Simulation summary

Calculations on Ni3Zr5 (P4/mmm, No. 123) with EAM (force field) yield a compression modulus of 118 GPa. Calculations on KBaNb2O6 (Fm-3m) with r²SCAN yield a net magnetization of 0.00 μ_B/atom.